First-principles data

Compound & Space group & Method & Remark & Result \\
\hline
Cr5Al & P4/mmm & r²SCAN & doubtful; another spin order may be lower & magnetic moment 2.94 μB per formula unit \\
Li2SnO3 & Fddd & r²SCAN & - & magnetic moment per formula unit 0.00 μB \\